{"formula": "ScMg6Zr", "sg": "P4/mmm, #123", "xc": "r²SCAN", "mean atoms-in-molecules (AIM) charge on Sc [e]": 0.86, "mean atoms-in-molecules (AIM) charge on Mg [e]": 0.40, "mean atoms-in-molecules (AIM) charge on Zr [e]": -3.25}
{"formula": "Y2Pd4AlGa3", "sg": "Amm2, #38", "xc": "MACE-MPA-0 (machine-learned potential)", "lowest ω_opt(Γ) (< 0 if imaginary) [cm^-1]": 44.68}